Within PBE+D3(BJ), CuSbCl₄ (P2/m, monoclinic) is found to have a cell volume (Z = 1) of 148.2 Å³. Within GFN1-xTB (tight binding), SnSi₂Ge (P3m1, trigonal) is found to have a cell volume (8 atoms) of 201.1 Å³.